Simulation summary

r²SCAN with HSE06 band edges gives a native Mg interstitial in Be2MgS3 (space group Cc) (remark: further charges may be stable) a transition level ε(1+/2+) measured down from the CBM of 0.96 eV, a transition level ε(0/1+) measured from the VBM of 3.61 eV and a transition level ε(0/1+) measured down from the CBM of 0.51 eV.
SevenNet-0 (machine-learned potential) predicts that Na2CuBi (space group Cmcm) has a lowest Γ-point phonon frequency excluding acoustic modes (imaginary reported as negative) of 39.07 cm⁻¹.
r²SCAN+rVV10 predicts that SnBa4SbO (space group Cmcm) has a μ_0M_s of 0.038 T and a spin polarisation at the Fermi level of -40 %.
r²SCAN predicts that RhCaAs (space group P213) has an intensity reflection coefficient at 450 nm of 48 %, an intensity reflection coefficient at 550 nm of 49 %, an intensity reflection coefficient at 633 nm of 53 % and an intensity reflection coefficient at 650 nm of 52 %.
r²SCAN predicts that In2Zr3Hf (space group P-3m1) has a density of electronic states g(E) within roughly 0.2 eV on either side of the Fermi level of 0.989 states/eV per atom.
r²SCAN+rVV10 gives K2GeSe4 (space group P21/c) a main component V_zz of the EFG tensor at Ge of -8.75 ×10²¹ V/m², an asymmetry parameter of the electric field gradient at Ge of 0.65, an abs(C_Q) for Ge of 41.5 MHz and a highest NQR transition frequency for Ge of 6.67 MHz.
r²SCAN gives monoclinic Mg2B2O5 a stiffness coefficient c46 of -3.4 GPa.
r²SCAN predicts that Pd2MnZn2O8 (space group C2/m) (calculated at 600 K) has a κ_L,a of 3.4 W m⁻¹ K⁻¹, a lattice thermal conductivity κ_l in the b direction of 6.9 W m⁻¹ K⁻¹ and a lattice thermal conductivity along [001] of 6.5 W m⁻¹ K⁻¹.